Calculations on Hf$_{2}$MoSi$_{2}$ (P4/mbm, tetragonal) with OFR2 yield a density of states N(E) averaged over approximately E$_{F}$ ± 0.2 eV of 0.316 states/eV per atom. Calculations on the (0001) Cu$_{6}$Al surface (R$\bar{3}$m, rhombohedral) (14.3 Å film) with r2SCAN yield a density of states N(E) averaged over approximately E$_{F}$ ± 0.2 eV of 0.330 states/eV per atom.